Computed values

We ran r2SCAN+rVV10 on ZrP2Se6 (R3) (at 300 K) and found that its κph is 2.1 W/m-K, its lattice thermal conductivity κl in the absence of isotopic disorder is 2.1 W/m-K, its κ_lat (grain size 100 nm) is 1.4 W/m-K, its thermal diffusivity due to phonons is 1.5 mm²/s, its heat capacity at constant volume (Cv) is 1.38 MJ/(m³ K) and its Cv-weighted anharmonic phonon linewidth as % of frequency is 1.4. When ordered MgSiAs1.5P0.5 (C2) (temp. 600 K) is calculated with r²SCAN, the κph is 7.9 W/m-K, the lattice thermal conductivity κl in the absence of isotopic disorder is 7.9 W/m-K, the κ_lat (grain size 100 nm) is 4.0 W/m-K, the thermal diffusivity due to phonons is 4.5 mm²/s, the heat capacity at constant volume (Cv) is 1.76 MJ/(m³ K) and the Cv-weighted anharmonic phonon linewidth as % of frequency is 1.6. When CrVS4 (P-6m2) (temp. 300 K) is calculated with r2SCAN+rVV10, the κph is 48 W/m-K, the lattice thermal conductivity κl in the absence of isotopic disorder is 49 W/m-K, the κ_lat (grain size 100 nm) is 23 W/m-K, the thermal diffusivity due to phonons is 24 mm²/s, the heat capacity at constant volume (Cv) is 2.03 MJ/(m³ K) and the Cv-weighted anharmonic phonon linewidth as % of frequency is 0.42. When quartz-type BPO4 (P3121) (at 300 K) is calculated with r²SCAN, the phonon thermal conductivity along the a axis is 10 W/m-K, the LTC along the b-axis is 10 W/m-K and the c-axis lattice thermal conductivity is 22 W/m-K. When MgV4O10 (P-1) (at 600 K) is calculated with r2SCAN+U, the κph is 4.4 W/m-K, the lattice thermal conductivity κl in the absence of isotopic disorder is 4.4 W/m-K, the κ_lat (grain size 100 nm) is 3.5 W/m-K, the thermal diffusivity due to phonons is 1.4 mm²/s, the heat capacity at constant volume (Cv) is 3.09 MJ/(m³ K) and the Cv-weighted anharmonic phonon linewidth as % of frequency is 4.1. Measurements on In4Se3 (Pnnm) find a thermal conductivity of 1 W/(m K) (polycrystal, 298 K, spark plasma sintered, micron-sized grains). When In4Se3 (Pnnm) (at 300 K) is calculated with r2SCAN+rVV10, the κph is 0.81 W/m-K, the lattice thermal conductivity κl in the absence of isotopic disorder is 0.81 W/m-K, the κ_lat (grain size 100 nm) is 0.61 W/m-K, the thermal diffusivity due to phonons is 0.56 mm²/s, the heat capacity at constant volume (Cv) is 1.45 MJ/(m³ K) and the Cv-weighted anharmonic phonon linewidth as % of frequency is 3.6. When La2CrO2Se2 (P-1) (temp. 600 K) is calculated with r²SCAN, the κph is 1.6 W/m-K, the lattice thermal conductivity κl in the absence of isotopic disorder is 1.6 W/m-K, the κ_lat (grain size 100 nm) is 1.4 W/m-K, the thermal diffusivity due to phonons is 0.82 mm²/s, the heat capacity at constant volume (Cv) is 2.00 MJ/(m³ K) and the Cv-weighted anharmonic phonon linewidth as % of frequency is 5.2. When CuMg2V2O8 (P21/c) (temp. 600 K) is calculated with r²SCAN, the phonon thermal conductivity along the a axis is 3.8 W/m-K, the LTC along the b-axis is 3.9 W/m-K and the c-axis lattice thermal conductivity is 3.2 W/m-K.